Computed values

* Zn2GaMg [P-1]: HISS unit cell volume (Z = 1) 68.06 Å³
* Zr20Sb12N3I [P-31m, no. 162]: r²SCAN volume of the unit cell (36 atoms) 749.9 Å³, volume per atom 20.83 Å³
* CaThBr6 [C2/m, no. 12]: HSE06+D3(BJ) unit cell volume (Z = 2) 547.8 Å³, volume per atom 34.24 Å³
* B1 RbCl: PBE conventional cell volume 300.8 Å³, number of formula units Z 4, volume per atom 37.60 Å³
* MoRh2Pt [Cmmm, no. 65]: GAM volume of the conventional unit cell (Z = 2) 118.5 Å³
* B2CS [I-42d, no. 122]: PBEsol unit cell volume (16 atoms) 139.4 Å³
* La14MgIn [P4/mmm]: r²SCAN volume of the unit cell 568.8 Å³, number of formula units Z 1
* ZrTi2InB [P4/mmm, no. 123]: TM volume of the conventional unit cell 86.42 Å³, number of atoms in the cell 5
* CsGeF3 [R3m, no. 160]: r²SCAN+rVV10 unit-cell volume (hexagonal axes) 304.8 Å³, number of formula units Z 3, volume per atom 20.32 Å³
* Tl3CrO4 [Fmm2, no. 42]: r²SCAN+U conventional cell volume 601.0 Å³, number of atoms in the cell 32
* AuICl [Ibam, no. 72]: r²SCAN+rVV10 unit cell volume 720.2 Å³, number of formula units Z 8
* HfWZr2C4 [Pmmm]: optPBE-vdW conventional cell volume (Z = 1) 98.03 Å³, volume per atom 12.25 Å³
* Pt2SeTe3 [C2/m, no. 12]: PBEsol unit-cell volume (24 atoms) 555.9 Å³
* GdFeO3-type SrRuO3: r²SCAN cell volume V (20 atoms) 241.6 Å³
* Ge2NbN4 [P63/mmc, no. 194]: r²SCAN unit-cell volume 165.3 Å³, number of atoms in the cell 14
* LiErS2 [P63mc, no. 186]: rev-vdW-DF2 unit cell volume 157.9 Å³, number of formula units Z 2, volume per atom 19.74 Å³
* Y6IrI10 [P-1]: r²SCAN+rVV10 conventional cell volume 625.8 Å³, number of atoms in the cell 17
* Nd2Al2SiGe3 [P3m1, no. 156]: PBEsol volume of the conventional unit cell (8 atoms) 167.7 Å³
* YZnIn [P-62m, no. 189]: r²SCAN unit cell volume 203.6 Å³, number of atoms in the cell 9, volume per atom 22.63 Å³
* Ba2Cu3Ga [Pmm2, no. 25]: PBEsol unit cell volume (Z = 1) 145.0 Å³
* La4SeO3 [Pm-3m, no. 221]: optPBE-vdW unit cell volume (8 atoms) 166.6 Å³
* La2BiV3O12 [C2/c, no. 15]: r²SCAN cell volume 951.8 Å³, number of atoms in the cell 72
* CsBaBr3 [R3c]: r²SCAN+rVV10 volume of the unit cell (hexagonal axes) 1363 Å³, number of formula units Z 6
* Bi2PS [R-3m]: MS-B86bl unit cell volume (hexagonal axes, 12 atoms) 299.8 Å³, volume per atom 24.98 Å³
* Cd4Te3I2 [I-4m2]: rev-vdW-DF2 unit cell volume (18 atoms) 673.4 Å³
* Sc4CuSeS2 [P2/m, no. 10]: PBEsol cell volume V (Z = 1) 143.6 Å³, volume per atom 17.95 Å³
* Sc3Bi2 [R-3m, no. 166]: LDA unit cell volume (hexagonal axes) 762.4 Å³, number of formula units Z 6, volume per atom 25.41 Å³
* InAl4SbP4 [Cm]: r²SCAN+SOC unit-cell volume 461.5 Å³, number of formula units Z 2, volume per atom 23.07 Å³
* HfRh2Fe [P4/mmm]: HSE12 (remark: not the ground state; doubtful: the cell isn't fully relaxed) cell volume 61.16 Å³, number of formula units Z 1
* CaRu2ZrO6 [R32]: PBEsol cell volume (hexagonal axes) 325.0 Å³, number of atoms in the cell 30
* TiNb3 [R-3m, no. 166]: r²SCAN cell volume V (hexagonal axes, 12 atoms) 213.6 Å³
* TaNb4Sb4 [I4/m]: r²SCAN+rVV10 volume of the conventional unit cell 379.6 Å³, number of atoms in the cell 18